Simulation summary

We ran r²SCAN on rhombohedral Sc4Ag2AuIn in R-3m and found that its volume is 20.4 Å³/atom. We ran r²SCAN on hexagonal LaGe3 in P63/mmc and found that its imaginary part of the interband dielectric function at 3 eV is 19 and its imaginary part of the interband dielectric function at 5 eV is 9.1. When monoclinic Ca3Ac2Sb3O14 in C2/m is calculated with r²SCAN, the plasma energy is 1.04 eV, the Fermi-surface rms average of vF is 1.59 ×10⁵ m/s, the ρλ is 77.5 ×10⁻¹⁶ Ω m², the ωp,min is 0.32 eV, the largest principal plasma frequency is 1.68 eV and the ρλ along the most favorable axis is 32.2 ×10⁻¹⁶ Ω m². We ran r2SCAN+rVV10 on monoclinic NpS2Cl2 in C2/m and found that its Cl-site Vzz is -4.14 ×10²¹ V/m², its (Vxx − Vyy)/Vzz at the Cl site is 0.96, its size of the Cl NMR quadrupolar coupling CQ is 8.17 MHz and its highest ν_NQR(Cl) is 4.67 MHz. When tetragonal Mg2AuAlTe4 in I-42m (lattice parameters set to Mg2AgAlTe4 values) is calculated with HSE06, the theoretical minimum direct band gap is 1.960 eV. We ran PET-OMat-S (machine-learned potential) on cubic BaCa2Mg in Fm-3m and found that its speed of sound (longitudinal, polycrystalline) is 3.276 km s⁻¹, its transverse wave speed cT in a polycrystalline solid is 1.669 km s⁻¹ and its Debye temperature from elastic wave velocities is 164.8 K. We ran r²SCAN on ThHf2Fe9 in P63/mmc and found that its K0 is 142 GPa. We ran r²SCAN on tetragonal BeCN2 in I-42d and found that its ε∞ (r2SCAN) is 3.53. When RbCr(SO4)2 in P-3 is calculated with r2SCAN+U, the elastic modulus c15 is -2.0 GPa. We ran r²SCAN on cubic ScMgCuAg in F-43m and found that its plasma energy is 5.73 eV, its Fermi-surface rms average of vF is 6.12 ×10⁵ m/s and its ρλ is 9.65 ×10⁻¹⁶ Ω m². When Ruddlesden-Popper Ba2PbO4 in I4/mmm is calculated with r²SCAN, the E above hull is 0.0 meV per atom, the cohesive energy of the solid is 4.82 eV per atom, the ρ is 7.29 g cm⁻³ and the energy of formation including the spin-orbit interaction is -2.183 eV per atom. In experiments on Ba2PbO4 (I4/mmm), the density is 7.34 g/cm³ (tetragonal). When cubic Pd7Sb in Fm-3m is calculated with r²SCAN, the K0 is 175 GPa. We ran r²SCAN on orthorhombic ScTi3 in Pmmn and found that its Sc 3d orbital occupancy per atom is 2.0, its occupied Sc 3d band center relative to the Fermi level is -1.21 eV, its Ti 3d orbital occupancy per atom is 2.9 and its occupied Ti 3d band center relative to the Fermi level is -1.06 eV. We ran r²SCAN on monoclinic Ca3ZnGe3 in C2/m and found that its (ρλ)_max (worst transport axis) is 114 ×10⁻¹⁶ Ω m². When tetragonal Co14RhIr in P4/mmm is calculated with r²SCAN, the electronic density of states N(EF) with SO coupling is 0.72 per eV per atom and the E_coh with spin-orbit coupling is 4.77 eV per atom. We ran r²SCAN on 189Os Mössbauer spectroscopy of monoclinic RaCuOsO5 in C2/c and found that its Os Mössbauer isomer shift with respect to the ¹⁸⁹Ir source is -1.14 mm/s. We ran PBEsol on Ca2SnSe4 in Cmmm (remark: without LO-TO splitting) and found that its maximum zone-center phonon frequency (no LO-TO splitting) is 242 cm⁻¹. When orthorhombic Mg14NiAlO16 in Pmmm is calculated with r2SCAN+U, the minimum aluminum–oxygen bond distance d_min is 1.81 angstrom, the minimum magnesium–oxygen bond distance d_min is 2.03 angstrom and the minimum nickel–oxygen bond distance d_min is 2.08 angstrom. When orthorhombic BaLaCuSeS2 in Cmcm is calculated with r2SCAN+rVV10 and r2SCAN, the frequency ω of the strongest infrared-active mode is 197 cm⁻¹, the integrated intensity of the strongest infrared absorption band is 610 km/mol, the sum of IR intensities is 1842 km/mol and the max. polar LO freq. is 283 cm⁻¹. We ran r²SCAN on trigonal ScMg3Zn8 in P3m1 and found that its Sc-3d N(EF) per eV per Sc atom is 1.17 and its Zn-3d N(EF) per eV per Zn atom is 0.008. When orthorhombic SrCaGa3 in Cmcm is calculated with r²SCAN, the K0 is 45 GPa. We ran r2SCAN+U on a random alloy of BiFe0.25Al0.75O3 in R3c and found that its alloy formation energy relative to the end members is 11.4 meV per atom, its interaction parameter of mixing Ω_mix is 0.304 eV per shared site, its spin magnetisation per atom is 0.00 μB per atom, its ρ is 8.40 g cm⁻³ and its excess volume relative to Vegard's law is 0.3 %. We ran r2SCAN + spin-orbit coupling on mobile holes (h⁺) in orthorhombic K2PdAs2 in Cmcm (remark: The undoped crystal's own electrons and holes change the coefficient by 10 μV/K or more up to 10¹⁸ per cm³ at 600 K and up to 10¹⁹ at 900 K, and the second set's often at heavier doping and lower temperature too. Those values hang on the gap, and on giving electrons and holes the same relaxation time. r2SCAN usually makes a gap too narrow. HSE06 gives these bands a gap of 1.53 eV) and found that its thermopower S with 1e+18 carriers/cm³ at 600 K is 661 μV/K, its thermopower S with 1e+19 carriers/cm³ at 600 K is 492 μV/K, its thermopower S with 1e+20 carriers/cm³ at 600 K is 293 μV/K and its thermopower S with 1e+21 carriers/cm³ at 600 K is 82 μV/K. When hexagonal ScIn5Se3S6 in P63cm is calculated with r2SCAN+rVV10, without spin-orbit coupling, averaged at 300 K, over all directions, the direction-averaged hole mass is 0.91 m₀. When BaBi2Ta2O9 in I4/mmm is calculated with r²SCAN, the Ba-site Vzz is 3.42 ×10²¹ V/m², the (Vxx − Vyy)/Vzz at the Ba site is 0.00, the size of the Ba NMR quadrupolar coupling CQ is 19.5 MHz, the highest ν_NQR(Ba) is 9.75 MHz, the Bi-site Vzz is -19.0 ×10²¹ V/m² and the (Vxx − Vyy)/Vzz at the Bi site is 0.00. We ran r2SCAN + spin-orbit coupling on mobile holes (h⁺) in orthorhombic RhSi in Pnma (remark: The undoped crystal's own electrons and holes change the coefficient by 10 μV/K or more up to 10²¹ per cm³ at 300 K, up to 10²¹ at 600 K and up to 10²¹ at 900 K, and the second set's often at heavier doping and lower temperature too. Those values, of which some even have their sign reversed, hang on the overlap, and on giving electrons and holes the same relaxation time. HSE06 gives these bands no gap) and found that its thermopower S with 1e+18 carriers/cm³ at 900 K is -20 μV/K, its thermopower S with 1e+19 carriers/cm³ at 900 K is -20 μV/K, its thermopower S with 1e+20 carriers/cm³ at 900 K is -19 μV/K and its thermopower S with 1e+21 carriers/cm³ at 900 K is -11 μV/K. When orthorhombic BaLaCuS3 in Pnma is calculated with r2SCAN+rVV10, the Ba rms displacement from equilibrium along a, ⟨u_a²⟩^(1/2), at 298 K is 0.109 angstrom, the rms displacement of Ba along the b axis at 298 K is 0.085 angstrom, the root mean square atomic displacement (Ba, ∥ c, 298 K) is 0.097 angstrom, the La rms displacement from equilibrium along a, ⟨u_a²⟩^(1/2), at 298 K is 0.080 angstrom, the rms displacement of La along the b axis at 298 K is 0.076 angstrom and the root mean square atomic displacement (La, ∥ c, 298 K) is 0.103 angstrom. We ran r²SCAN on 193Ir Mössbauer spectroscopy of orthorhombic LaIrAuAl5 in Imm2 and found that its isomer shift (IS) at the Ir site relative to Ir metal is 1.00 mm/s. When cubic Cs4NaCd3F12 in Im-3m is calculated with r²SCAN, the Cs-site Vzz is -1.54 ×10²¹ V/m², the (Vxx − Vyy)/Vzz at the Cs site is 0.00, the size of the Cs NMR quadrupolar coupling CQ is 0.127 MHz, the highest ν_NQR(Cs) is 0.027 MHz, the Na-site Vzz is 0.00 ×10²¹ V/m² and the Cd-site Vzz is -4.89 ×10²¹ V/m². When Sb on the Bi site (SbBi) in rhombohedral Cs2Rb2HgBi2 in R-3m (with 25% antimony) is calculated with PBEsol, the theoretical widest band gap in the vicinity of the Fermi level is 0.464 eV and the theoretical occupied-unoccupied gap is 0.464 eV. When monoclinic CsAuO2 in C2/m is calculated with PBEsol (remark: doubtful: two programs disagree under PBEsol), the formation energy from the elements is -0.78 eV per atom. We ran r²SCAN on Ti5Ga2C3 in R-3m and found that its absorption cross section per unit volume of a small sphere in water from 400 to 700 nm is 13 μm²/μm³ and its absorption cross section per unit volume of a small sphere in water from 700 to 1350 nm is 5.4 μm²/μm³.